With r2SCAN+rVV10 shifted to the HSE06 gap, we obtain for Ag2 Ba1 Ce1 Cl8 in P1̄ a static refractive index n(0) of 2.22, an ion-clamped dielectric constant of 4.95, a refractive index at a wavelength of 589 nm of 2.01, a Δn(λ → ∞) of 0.235, a 589 nm birefringence of 0.276 and an absorption threshold for vertical transitions at α = 1 μm⁻¹ of 1.43 eV.

With r2SCAN, we obtain for the (310) surface of Ru4 Si1 Ti3 in Im3̄m a surface energy σ of 3.02 J m⁻².